According to r2SCAN, Sc2Rh4ZnIn [No. 123] has a D(E_F) of 0.33 per eV per atom.
According to r2SCAN, ScCuSi [P63mc] has a D(E_F) of 0.12 per eV per atom.
According to r2SCAN, Ba2Pd3ZnGe4 [No. 115] has a D(E_F) of 0.49 per eV per atom.
At the r2SCAN level, Cu2Au8Sn [No. 12] shows a D(E_F) of 0.26 per eV per atom.
At the r2SCAN level, HfTiMo14 [No. 65] shows a D(E_F) of 0.49 per eV per atom.
At the r2SCAN level, MgGa2Al2 [No. 139] shows a D(E_F) of 0.27 per eV per atom.
According to r2SCAN, Hf6InGa [No. 123] has a D(E_F) of 0.71 per eV per atom.
At the r2SCAN level, ScCoBC [P4/nmm] shows a D(E_F) of 0.43 per eV per atom.
At the r2SCAN level, AcPd4H6 [No. 1] shows a D(E_F) of 0.12 per eV per atom.
At the r²SCAN+rVV10 level, La2RuC [No. 71] shows a D(E_F) of 0.72 per eV per atom.
According to r2SCAN, CsNa2Ge17 [Fd-3m] has a D(E_F) of 0.31 per eV per atom.
At the r2SCAN level, MgAg6Sn2 [P42/mnm] shows a D(E_F) of 0.28 per eV per atom.
According to r2SCAN, Pd3In2S2 [No. 166] has a D(E_F) of 0.37 per eV per atom.
According to r2SCAN, Hf2ZrCo [No. 63] has a D(E_F) of 1.10 per eV per atom.
According to r2SCAN, Ti3MnC2As2 [No. 156] has a D(E_F) of 0.47 per eV per atom.
At the r2SCAN level, Ca2Cu7Zn3 [No. 10] shows a D(E_F) of 0.44 per eV per atom.
At the r2SCAN level, Pr5GeSi2 [No. 140] shows a D(E_F) of 0.62 per eV per atom.
At the r2SCAN level, Ni2Ta9S6 [No. 189] shows a D(E_F) of 0.33 per eV per atom.
According to r2SCAN, CaPdAl4 [No. 63] has a D(E_F) of 0.30 per eV per atom.
According to r2SCAN, η-Nb3Fe3N has a D(E_F) of 0.43 per eV per atom.
According to r2SCAN, Ga17Al12 [No. 217] has a D(E_F) of 0.36 per eV per atom.
At the r2SCAN level, YNi3Sn2 [No. 189] shows a D(E_F) of 0.61 per eV per atom.
According to r2SCAN, Y3AuGa3 [No. 12] has a D(E_F) of 0.39 per eV per atom.
According to r2SCAN, Pt2VGa [No. 123] has a D(E_F) of 0.34 per eV per atom.